When WMo8 [I4/mmm] is calculated with DFT (r2SCAN), the formation energy is 0.00 eV atom⁻¹.
When CsRb5ZnFeO5 [Cm] is calculated with r²SCAN+U, the formation energy is -1.44 eV atom⁻¹.
We ran DFT (r2SCAN) on Sr2Ru2BP2 [C2/m] and found that its average Sr Bader charge is 1.41 e, its average Ru Bader charge is -0.40 e, its average B Bader charge is -0.28 e and its average P Bader charge is -0.86 e.
When an interstitial hydrogen atom (H_i) in beta-Si3N4 (in the growth that favours it most) is calculated with r²SCAN with HSE06 band edges, the charge-state +1 formation energy (E_F at the VB maximum) is -0.67 eV and the charge-state -1 formation energy (E_F at the VB maximum) is 6.04 eV.
When the (11-20) surface of NiCuSb2 [P-3m1] (no spin) is calculated with DFT (r2SCAN), the vacuum work function is 4.64 eV.
When Zr4CuAl2 [I4mm] is calculated with DFT (r2SCAN), the reflectivity for light of wavelength 450 nm is 50 %, the reflectivity for light of wavelength 550 nm is 54 %, the reflectivity for light of wavelength 633 nm is 56 % and the reflectivity for light of wavelength 650 nm is 58 %.
We ran r²SCAN+U on orthorhombic TbCrO3 (remark: 4f levels left out; 4f moments left out) and found that its band gap pressure coefficient is 3.6 meV/GPa, its theoretical derivative of the band gap with respect to ln V is -0.75 eV, its logarithmic volume derivative of the magnetic moment is 0.26 and its B is 209 GPa.
We ran DFT (r2SCAN) on La2Ir3PtAs4 [P-4m2] and found that its platinum 5d occupation number per atom is 8.8, its occupied Pt 5d band center relative to the Fermi level is -3.77 eV, its arsenic 4s occupation number per atom is 1.5, its occupied As 4s band center relative to the Fermi level is -12.13 eV, its arsenic 4p occupation number per atom is 3.4 and its occupied As 4p band center relative to the Fermi level is -4.66 eV.
When Ta6RuGa [Pm-3] is calculated with DFT (r2SCAN), the Re(ε) at 633 nm is -11 and the imaginary part of the dielectric constant at a wavelength of 633 nm is 41.
We ran DFT (r2SCAN) on the (110) facet of CrH2 [I4/mmm] (top layer half a layer of H, then Cr) and found that its outward relaxation of surface H atoms relative to the slab center is -0.13 Å.
When AlBP2 [P-4m2] is calculated with PET-MAD-S 1.6 (machine-learned potential), the lowest optical-branch frequency at the BZ center (negative for an imaginary mode) is 206.6 cm^-1.
When Rb2ThMo3O12 [C2/c] is calculated with DFT (r2SCAN), the ω_LO,max is 975 cm^-1.